Computed values

Within r2SCAN+rVV10, amorphous 54.4ZnO-18.3In2O3-27.2ZrO2 (mol%) (remark: a learned potential made the glass; this method failed its lab check; its conductivities tend to be low) is found to have a diffuson thermal conductivity (Allen-Feldman) at 300 K of 0.871 W/(m K) and a Dth at 300 K of 0.331 mm²/s. Within a learned potential, on a structure that the potential relaxed and DFT didn't, CoPd5SnS2 [I-4m2] is found to have a MLIP-relaxed volume (no DFT relaxation) of 15.56 Å³ per atom, a MLIP formation energy (MLIP-relaxed structure, no DFT relaxation) of -0.398 eV/atom and a ML-potential decomposition energy (negative if stable, structure relaxed by the potential and not by DFT) of 90 meV per atom. Within r2SCAN, PuNaK2F6 [P21/c] is found to have an electron effective mass mn* (density of states) of 32 m₀, an effective density of states in the conduction band at 300 K of 4.5e+21 cm⁻³, an energy difference from the first conduction band to the next with the same spin of 0.00 eV, a separation between the spin-up and spin-down conduction band minima of 0.91 eV, a hole DOS mass mdh of 31 m₀ and a valence band effective density of states Nv at 300 K of 4.4e+21 cm⁻³. Within HSE06 with spin–orbit coupling, p-type conduction in chalcopyrite CuBSe2 [I-42d] is found to have a 900 K Seebeck coefficient when doped to 1e+18 carriers per cubic centimeter of 643 μV/K, a 900 K Seebeck coefficient when doped to 1e+19 carriers per cubic centimeter of 447 μV/K, a 900 K Seebeck coefficient when doped to 1e+20 carriers per cubic centimeter of 267 μV/K and a 900 K Seebeck coefficient when doped to 1e+21 carriers per cubic centimeter of 138 μV/K. The neutral point defect v_O in Sc6O [P-31m] (supercell of 28 atoms) was studied in PBEsol, where its DOS within ~0.4 eV of EF equals 1.448 states/eV per atom. Li4PtRhO6 [C2] was studied in r2SCAN shifted to the HSE06 gap, where its calculated excess of the optical onset over the energy gap equals 0.06 eV, its lowest photon energy with direct absorption coefficient α_dir ≥ 10 μm⁻¹ equals 1.68 eV, its coefficient of direct absorption for 589 nm light equals 1.1 per μm and its ideal solar conversion efficiency of a 0.5 micron thick PV cell without phonon-assisted absorption equals 27.4 %. Ga3Cr2Si [Cmcm] was studied in r2SCAN, where its mean atomic volume equals 16 Å³ per atom. Within r2SCAN+rVV10, InGaAs2(112) [zincblende (110)] deposited on BAs(110) is found to have a W_sep of 1.09 J/m^2, a d_min (film–substrate) of 2.09 Å and an interface dipole barrier of -0.24 eV.